First-principles data

Co₄Mn₃Pt₃ (space group No. 156) by PBEsol (remark: doubtful: the run may have ended in a false, metastable or unconverged electronic or spin state) → unit-cell volume (Z = 1) 120.3 Å³
Mn₂OTe (space group No. 156) by PBE → unit cell volume (4 atoms) 77.45 Å³
In₂O₅P (space group No. 2) by PBEsol → unit cell volume 200.7 Å³, number of formula units Z 2
As₃Ga₅Sb₂ (space group No. 5) by PET-OMAD-S+D3(BJ) (machine-learned potential) → conventional cell volume 480.6 Å³, number of formula units Z 2, volume per atom 24.03 Å³
MgPd5Hg2 (space group I4/mmm) by PET-MAD-S 1.6 (machine-learned potential) → unit cell volume (Z = 2) 263.4 Å³
WZ aluminum arsenide by SevenNet-l3i5+D3(BJ) (machine-learned potential) → volume of the conventional unit cell (Z = 2) 91.06 Å³, volume per atom 22.76 Å³
InPdSb (space group No. 216) by r2SCAN+rVV10 → unit cell volume 267.5 Å³, number of formula units Z 4
fcc silver by PBEsol → volume of the unit cell 66.46 Å³, number of atoms in the cell 4
CO2 (space group P43212) by PBE+D3(BJ) → volume of the conventional unit cell 91.82 Å³, number of formula units Z 4, volume per atom 7.651 Å³
Al₃In₉P₂Sb₁₀ (space group No. 8) by MACE-MPA-0+D3(BJ) (machine-learned potential) → unit cell volume (48 atoms) 1505 Å³, volume per atom 31.36 Å³
HfMo₅ (space group No. 65) by r2SCAN → unit cell volume (12 atoms) 196.2 Å³, volume per atom 16.35 Å³
Si₂TaZr₂ (space group No. 127) by r2SCAN → unit-cell volume 176.2 Å³, number of atoms in the cell 10, volume per atom 17.62 Å³
PdSc₃Te₂Zr₃ (space group No. 189) by r2SCAN → cell volume 194.8 Å³, number of formula units Z 1
molybdenum tetraphosphide (space group No. 12) by PET-OMat-S (machine-learned potential) → volume of the unit cell (10 atoms) 163.7 Å³, volume per atom 16.37 Å³
KMgP (space group No. 129) by r2SCAN+rVV10 → cell volume (6 atoms) 147.5 Å³
RuIr2NbO8 (space group Cmm2) by CHGNet 0.3.0 (machine-learned potential) → volume of the conventional unit cell 271.1 Å³, number of atoms in the cell 24
Fe₃Nb₂Si (space group No. 194) by r2SCAN → volume of the unit cell 160.6 Å³, number of atoms in the cell 12, volume per atom 13.38 Å³
C₄HfNb₂W (space group No. 8) by r2SCAN → unit cell volume 180.1 Å³, number of atoms in the cell 16
As₂CCa₃Ti (space group No. 187) by MACE-MPA-0 (machine-learned potential) → volume of the unit cell 160.1 Å³, number of atoms in the cell 7, volume per atom 22.87 Å³
Cd₂Hg₂S₃Se (space group No. 156) by AM05 → cell volume 210.2 Å³, number of atoms in the cell 8
AgCl₇Cs₂ (space group No. 139) by PBEsol → unit-cell volume (Z = 2) 594.3 Å³
wurtzite magnesium oxide (space group No. 186) by PBEsol → cell volume 47.41 Å³, number of formula units Z 2
Al₂La₃O₉Sc (space group No. 65) by MACE-MPA-0 (machine-learned potential) → unit cell volume (Z = 2) 355.8 Å³
Ni3Al4 (space group C2/m) by PBEsol → unit cell volume 196.2 Å³, number of formula units Z 2
mercury (space group No. 213) by r2SCAN → unit cell volume (20 atoms) 566.8 Å³
Ti3Pd3GeSi2 (space group Imm2) by SevenNet-0 (machine-learned potential) → unit cell volume (Z = 2) 307.8 Å³
Au₂LaLiZn₂ (space group No. 12) by PBEsol (remark: doubtful: it relaxed to a cell whose proportions differ from the given one's by over 8%) → cell volume (Z = 2) 230.7 Å³
TiSi (space group F-43m) by r2SCAN → unit cell volume (Z = 4) 194.6 Å³
Hg2Zn3S3Te2 (space group R3m) by r2SCAN → cell volume V (hexagonal axes) 765.0 Å³, number of atoms in the cell 30
PbSi₂Sn (space group No. 160) by PBEsol → cell volume (hexagonal axes) 672.8 Å³, number of atoms in the cell 24
HgZnSe2 (space group R3m) by PBEsol → cell volume (hexagonal axes, 12 atoms) 306.8 Å³, volume per atom 25.57 Å³
triiron boride (space group No. 63) by PBE → volume of the unit cell (Z = 4) 155.8 Å³